Calculated properties

Within r²SCAN, CsCoRhS3 (space group P21/m) is found to have a nearest-neighbour Co–S distance of 2.24 Å, a nearest-neighbour Rh–S distance of 2.35 Å and a nearest-neighbour Cs–S distance of 3.43 Å.

Within r²SCAN shifted to the HSE06 gap, tetragonal Zr$_2$OsPtSb$_2$ (space group I$\bar{4}$2d) is found to have a n(E ⊥ c) at 589 nm of 4.99 and a RI at 589 nm (along c) of 4.93.

HfZrN2O (space group I4mm) (+1.5% uniaxial strain along [110]) was studied in r²SCAN, where its atomic volume equals 17.6 Å³ per atom.

Within r²SCAN+rVV10, CsTlGa2Br8 (space group R-3) is found to have an average Bader volume of Cs of 39.2 Å3, an average Bader volume of Tl of 33.6 Å3, an average Bader volume of Ga of 12.7 Å3 and an average Bader volume of Br of 40.1 Å3.

The 193Ir Mössbauer spectrum of BaIr5Si3 (space group Cmcm) was studied in r²SCAN, where its average isomer shift relative to Ir metal equals -0.11 mm/s.

Within r²SCAN+rVV10, triclinic Fr$_3$Pu$_2$Cl$_8$ (space group P$\bar{1}$) is found to have a net magnetic moment μ of 0.85 μB/atom.

Within r²SCAN+rVV10 shifted to the HSE06 gap, Cs3K3CdCl8 (space group R-3m) is found to have an energy at which direct absorption first reaches 1 per micrometre of 5.56 eV, a calculated onset energy in excess of the band gap E$_g$ of 0.20 eV, an energy at which direct absorption first reaches 10 per micrometre of 6.32 eV, an α at 589 nm (direct transitions only) of 0.00 per μm and a η$_{max}$ of an ideal 0.5 μm thick solar cell (direct transitions only) of 0.0 %.

Within r²SCAN, rhombohedral Pd$_2$AgSi$_4$ (space group R$\bar{3}$m) is found to have a dip position in the reflection spectrum of 400 nm and a reflectivity at the dip of 44 %.

Within r²SCAN, Ti2Ni2InSb (space group I-42d) (at 300 K) is found to have a lattice contribution to the thermal conductivity parallel to a of 15 W/(m K), a lattice thermal conductivity κ$_l$ in the b direction of 15 W/(m K) and a lattice thermal conductivity along [001] of 13 W/(m K).

Hf$_{0.7}$B$_{0.3}$O$_{1.59}$N$_{0.18}$ in contact with GaN was studied in r²SCAN (remark: a learned potential made the glass), where its density ρ of the insulating film equals 7.428 g/cm3 and its electronic contribution to the insulator's dielectric constant equals 3.824.

The neutral bromine vacancy (VBr) (site 1 of 2) in rhombohedral NaSr$_2$InBr$_6$ (space group R3) (30-atom simulation cell) was studied in GGA-PBEsol, where its net spin magnetic moment per cell equals 1 Bohr magnetons and its maximum site-projected spin moment equals 0.085 Bohr magnetons.

tetragonal SrPdZnSb$_2$ (space group P4/nmm) was studied in r²SCAN, where its N(E$_F$) with SOC equals 0.20 per eV per atom.

Within r²SCAN, orthorhombic Mg$_5$Pt$_2$Bi$_2$ (space group Cmce) is found to have a bulk resistivity times mean free path along the axis where the product is largest of 30.5 ×10⁻¹⁶ Ω m².

hexagonal ZrAu$_5$ (space group P$\bar{6}$2m) was studied in r²SCAN, where its stiffness coefficient c$_{11}$ equals 226 GPa, its stiffness coefficient c$_{12}$ equals 140 GPa, its stiffness coefficient c$_{13}$ equals 108 GPa, its stiffness coefficient c$_{33}$ equals 204 GPa and its stiffness coefficient c$_{44}$ equals 21.8 GPa.

Sr3Pt2Sn3 (space group C2/m) was studied in r²SCAN, where its volume-normalized absorption cross section of a small nanosphere in water (400–700 nm) equals 28 μm²/μm³ and its volume-normalized absorption cross section of a small nanosphere in water (700–1350 nm) equals 6.5 μm²/μm³.

monoclinic RaYbF$_5$ (space group C2/c) was studied in r²SCAN, where its average Bader volume of Ra equals 26.4 Å3, its average Bader volume of Yb equals 11.6 Å3 and its average Bader volume of F equals 14.0 Å3.

Within r²SCAN with HSE06 band edges, S on F's site in orthorhombic BaF2 (space group Pnma) (site 4c at 0.47 0.25 0.83, in the growth that favours it most) (remark: further charges may be stable) is found to have an E$_{form}$ at the VBM (q = 0) of 2.26 eV and an E$_{form}$ at the VBM (q = -1) of 6.63 eV.

Within mBEEF, tetragonal Na$_3$NiO$_2$ (space group P4$_2$/mnm) (FM state) is found to have a net magnetic moment μ of 0.17 μB/atom.

Within PET-OMAD-S (machine-learned potential), orthorhombic Zn$_2$Cd$_3$In$_2$S$_8$ (space group F222) is found to have a B$_0$ of 49 GPa.

Within r²SCAN+rVV10, Ir(001) on CaF2(111) (fluorite structure) is found to have an interfacial distance of 2.34 Å.

Within r²SCAN, Sc3FeCo2 (space group P4/mmm) is found to have a formation energy from the elements of -0.17 eV/atom.

Within PET-OMat-S (machine-learned potential), tetragonal Cr$_5$Al (space group P4/mmm) (remark: without LO-TO splitting) is found to have a highest-frequency Γ mode without LO–TO splitting of 348 cm^-1.

Within r²SCAN+U, Li3Co2GaO6 (space group P-3m1) is found to have an E_above_hull of 19 meV per atom and a calculated density of 5.12 g/cm3.

rhombohedral In$_3$Al$_2$P$_3$Sb$_2$ (space group R3m) (fixed In$_3$Al$_2$As$_3$Sb$_2$ cell) was studied in PET-OMat-S (machine-learned potential), where its lowest Γ-point phonon frequency excluding acoustic modes (imaginary reported as negative) equals 33.44 cm^-1.